Computed values

| Formula | Space group | Theory | Remark | Result |
|---|---|---|---|---|
| NiCu6Zn | P4/mmm | DFT-PBEsol | - | cell volume (8 atoms) 91.38 Å³; volume per atom 11.42 Å³ |
| Ca3O2Se | No. 164 | WC | - | cell volume 101.8 Å³; number of formula units Z 1 |
| MgScTe2I | No. 119 | DFT-PBEsol | - | cell volume 336.5 Å³; number of formula units Z 2 |
| Co3Be2P | No. 19 | DFT-r2SCAN | - | cell volume 225.8 Å³; number of formula units Z 4; volume per atom 9.410 Å³ |
| CoPd4Ni2Cu | No. 99 | DFT-PBEsol | - | cell volume 101.9 Å³; number of atoms in the cell 8; volume per atom 12.74 Å³ |
| K2RuNbO6 | R-3 | DFT-r2SCAN | - | cell volume (hexagonal axes, 60 atoms) 893.4 Å³ |
| Cs2CaSi4 | No. 11 | DFT-r2SCAN | - | cell volume 452.5 Å³; number of formula units Z 2; volume per atom 32.32 Å³ |
| Sr3Ru2O5Br2 | I4/mmm | DFT-PBEsol | - | cell volume 401.4 Å³; number of formula units Z 2 |
| Nb7Ir | No. 166 | GFN1-xTB (tight binding) | - | cell volume (hexagonal axes, 48 atoms) 871.6 Å³ |
| CCl3F3Si | No. 12 | BEEF-vdW | - | cell volume (Z = 4) 705.9 Å³ |
| In3Ga2Tl2P7 | No. 160 | GFN1-xTB (tight binding) | - | cell volume (hexagonal axes) 1091 Å³; number of formula units Z 3 |
| TiMn2P2 | No. 139 | SevenNet-l3i5 (machine-learned potential) | doubtful: it relaxed to a cell whose proportions differ from the given one's by over 8% | cell volume 128.3 Å³; number of formula units Z 2 |
| HgCd2STe2 | No. 5 | DFT-r2SCAN | - | cell volume (12 atoms) 341.5 Å³; volume per atom 28.46 Å³ |
| InHHfF6 | No. 1 | DFT-PBEsol | - | cell volume (Z = 1) 164.8 Å³ |
| SrBaTi2N4 | No. 99 | DFT-PBEsol | - | cell volume (8 atoms) 119.7 Å³ |
| Ga2Al3SeI9 | No. 1 | DFT-r2SCAN | - | cell volume 655.3 Å³; number of formula units Z 1 |